Computed values

| formula | symmetry | method | remark | result | experiment |
|---|---|---|---|---|---|
| Cs3NdAc2Se6 | C2/m | r²SCAN+rVV10 | 4f levels left out | E_hull 5 meV/atom; ρ 5.52 g cm⁻³; ΔEf with SOC -2.061 eV/atom | - |
| triclinic C7H5CuN5O3 | P-1, triclinic | r²SCAN+rVV10 | - | E_hull 256 meV/atom; E_coh 5.08 eV/atom; ρ 2.07 g cm⁻³ | - |
| CaYb2O4 | Pnma | r2SCAN | - | E_hull 40 meV/atom; E_coh 5.86 eV/atom; ρ 8.08 g cm⁻³; ΔEf with SOC -3.393 eV/atom | density 7.97 g/cm³ (CaFe2O4 type, X-ray density, X-ray diffraction) |
| C18H30O24Zn3 | C2 | r²SCAN+rVV10 | - | E_hull 89 meV/atom; E_coh 4.64 eV/atom; ρ 2.09 g cm⁻³ | - |
| NH4MgBr3 | P63 | r²SCAN+rVV10 | - | E_hull 8 meV/atom; E_coh 3.23 eV/atom; ρ 3.03 g cm⁻³ | - |
| monoclinic K2Ac2NpS6 | C2/m, monoclinic | r²SCAN+rVV10 | - | E_hull 85 meV/atom; E_coh 5.05 eV/atom; ρ 4.57 g cm⁻³; ΔEf with SOC -2.054 eV/atom | - |
| AgIrF7 | Pnma | r2SCAN | - | E_hull 7 meV/atom; E_coh 3.36 eV/atom; ρ 4.96 g cm⁻³; ΔEf with SOC -1.584 eV/atom | - |
| tetragonal cerium fluorosulfide | P4/nmm, tetragonal | r2SCAN | - | E_hull 0.0 meV/atom; E_coh 5.96 eV/atom; ρ 5.72 g cm⁻³ | density 5.67 g/cm³ (tetragonal PbFCl type, X-ray density) |
| kesterite Ag2ZnSnTe4 | - | r²SCAN+rVV10 | - | E_hull 18 meV/atom; E_coh 2.92 eV/atom; ρ 5.98 g cm⁻³; ΔEf with SOC -0.229 eV/atom | - |
| rhombohedral SrCaAg2Cl6 | R3, rhombohedral | r²SCAN+rVV10 | - | E_hull 46 meV/atom; E_coh 3.78 eV/atom; ρ 3.51 g cm⁻³ | - |
| Na4CaU3N8 | R-3m | r2SCAN | - | E_hull 0.0 meV/atom; E_coh 5.00 eV/atom; ρ 6.80 g cm⁻³; ΔEf with SOC -1.217 eV/atom | - |
| hexagonal molybdenum dinitride | P63/mmc, hexagonal | r2SCAN | - | E_hull 32 meV/atom; E_coh 5.48 eV/atom; ρ 7.27 g cm⁻³ | - |